First-principles data

| crystal | space group | system | lab value | functional | remark | result |
|---|---|---|---|---|---|---|
| AlW$_2$ZrC$_2$ | P6$_3$/mmc, #194 | - | - | LAK | - | computed band gap E$_g$ 0.00 eV |
| In$_2$Sr$_3$O$_5$F$_2$ | I4/mmm, #139 | - | - | r2SCAN meta-GGA | - | mean atoms-in-molecules (AIM) basin volume for Sr 18.1 Å3; mean atoms-in-molecules (AIM) basin volume for In 11.1 Å3; mean atoms-in-molecules (AIM) basin volume for O 14.8 Å3; mean atoms-in-molecules (AIM) basin volume for F 17.6 Å3 |
| MgSeO4 | Cmcm | F on O's site, site 8f at 0 0.24 0.04 | - | r2SCAN with HSE06 band edges | - | N$_{unpaired}$ (q = +1) 0.00; N$_{unpaired}$ (q = 0) 1; N$_{unpaired}$ (q = -1) 0.00 |
| RuSn | Pm-3m | - | - | r2SCAN meta-GGA | - | imaginary part of the interband dielectric function at 3 eV 16; imaginary part of the interband dielectric function at 5 eV 7.5 |
| In$_2$Zr$_5$Si$_2$ | Cmce, #64 | - | - | r2SCAN meta-GGA | - | average volume per atom 20.9 Å3/atom |
| CuNa$_2$P$_2$O$_7$ | C2/c, #15 | T = 300 K | - | r2SCAN meta-GGA | - | κ$_{ph}$ ∥ a 1.6 W/m·K; lattice contribution to the b-axis thermal conductivity 1.4 W/m·K; lattice thermal conductivity κ$_l$ in the c direction 1.9 W/m·K |
| P$_2$I$_2$O$_9$ | Cc, #9 | - | - | r2SCAN meta-GGA | - | E_above_hull 0.0 meV/atom; cohesive energy per atom 3.95 eV atom⁻¹; density 3.82 g/cc; heat of formation with spin-orbit effects included -1.263 eV atom⁻¹ |
| LiCo2O4 | P2/m | - | - | r2SCAN+U | - | G-modulus 62.8 GPa; Young's modulus 157 GPa; ν 0.25; density 4.83 g/cc; bulk modulus (K) 85.7 GPa; elastic anisotropy (universal index) 3.9 |
| zircon VLuO$_4$ | - | Vac$_{Lu}$ center, in the growth environment that most promotes this defect | - | r2SCAN with HSE06 band edges | further charges may be stable | ΔE$_f$(q = +3) with the Fermi energy at the VBM 4.70 eV; ΔE$_f$(q = +2) with the Fermi energy at the VBM 4.78 eV; ΔE$_f$(q = +1) with the Fermi energy at the VBM 5.36 eV; ΔE$_f$(q = 0) with the Fermi energy at the VBM 6.95 eV; ΔE$_f$(q = -1) with the Fermi energy at the VBM 7.99 eV; ΔE$_f$(q = -2) with the Fermi energy at the VBM 9.76 eV |
| Ag$_6$CaF$_8$ | R$\bar{3}$, #148 | mobile electrons | - | HSE06+SOC | - | S (300 K, doping 1e+18 cm⁻³) -416 μV/K; S (300 K, doping 1e+19 cm⁻³) -225 μV/K; S (300 K, doping 1e+20 cm⁻³) -75 μV/K |
| Bi$_3$Se$_4$ | R$\bar{3}$m, #166 | - | a = 4.23, c = 40.5 Å (rhombohedral, related to tetradymite, hexagonal axes, electron diffraction) | r2SCAN+D3(BJ) | - | a 4.321 Å; lattice constant c 37.76 Å; density 7.692 g/cc; mean distance to the closest neighbouring atom 2.903 Å; shortest Bi–neighbor distance in the first coordination shell 2.850 Å; longest Bi–neighbour distance in the first coordination sphere 3.170 Å |
| NaBe$_2$BO$_3$F$_2$ | C2, #5 | - | - | r2SCAN meta-GGA | - | mean optical dielectric constant 2.13 |
| Au$_2$AsP$_2$ | C2/m, #12 | - | - | r2SCAN meta-GGA | - | K/μ 2.63; longitudinal sound velocity 3.91 km s⁻¹; transverse sound velocity 1.96 km s⁻¹; average sound velocity 2.20 km s⁻¹; Debye temp. 241 K; κ$_{ph}$,min 0.59 W/m·K |
| CH$_5$NO$_2$ | Pc, #7 | at a pressure of 4 GPa | - | r2SCAN+D3(BJ) | - | lowest optical-branch frequency at the BZ center (negative for an imaginary mode) 55.23 1/cm |
| HfSc$_3$K$_3$S$_8$ | R$\bar{3}$m, #166 | - | - | r2SCAN meta-GGA | - | cohesive energy E$_c$ including the spin-orbit interaction 4.95 eV atom⁻¹ |
| TaW2CN2 | P3m1 | neutral W vacancy (next to 6 N), 24-atom cell | - | r2SCAN meta-GGA | - | near-Fermi-level density of states (DOS, window half-width ≈ 0.4 eV) 0.256 states/eV per atom |